Calculated properties

Formula; Space group; Case; Theory; Mean isomer shift against Ir metal [mm/s]
Ir2GaAl3; Pmc21; 193Ir Mössbauer spectrum; r²SCAN; 0.22
Y3IrO6; R-3; 193Ir Mössbauer spectrum; r²SCAN; -2.04
Ti2CoIr2CuGa2; P-4m2, tetragonal; recoil-free γ-ray resonance absorption by iridium-193; r²SCAN; 0.94
La2Ir3PdSb4; P-4m2; 193Ir Mössbauer spectrum; r²SCAN; -0.33